First-principles data

According to r²SCAN, Zn3Cd4S5Te2 [R3m, rhombohedral] (at 1.5 GPa) has a change in volume of -2.528 %. According to r²SCAN, Pd9AgBi2 [P4/mmm] (at 6 GPa) has a change in volume of -3.617 %.